Calculated properties

compound & space group & theory & remark & ΔE$_f$ [eV per atom] \\
\hline
WSbS$_5$ & C2/c & AM05 & doubtful: it includes the strain energy of another functional's geometry & -0.1 \\
Y$_3$Ir$_2$PdIn$_2$Sn & Amm2 & r2SCAN & - & -0.9 \\